DFT results

LaLuSc2O6 (I-42m) / DFT (PBEsol) / unit-cell volume 247.9 Å³ / number of atoms in the cell 20
Ir2Zn6Ga (C2/m) / DFT (r2SCAN) / cell volume V 249.3 Å³ / number of atoms in the cell 18
CS2 (P42/mnm) / HSE06+D3 / cell volume V (Z = 2) 185.9 Å³ / volume per atom 30.99 Å³
SrZnSn2 (P21/m) / WC / volume of the unit cell (8 atoms) 215.0 Å³
IrGe4 (P3121) / DFT (PBEsol) / cell volume V (Z = 3) 259.2 Å³
AcAl2 (Fd-3m) / DFT (r2SCAN) / volume of the unit cell (24 atoms) 584.4 Å³ / volume per atom 24.35 Å³
A15 V3Ga (Pm-3n) / MACE-MPA-0 (machine-learned potential) / unit-cell volume (8 atoms) 109.3 Å³
Mo4GeC2Sb (P-6m2) / DFT (r2SCAN) / volume of the conventional unit cell 112.3 Å³ / number of atoms in the cell 8 / volume per atom 14.04 Å³